Mg$_{8}$CuAg$_{7}$Sb$_{8}$ [C2], temperature: 200; r²SCAN+rVV10; lattice thermal conductivity along c at 200 K by the Boltzmann equation in r2SCAN: 0.74 W/(m K)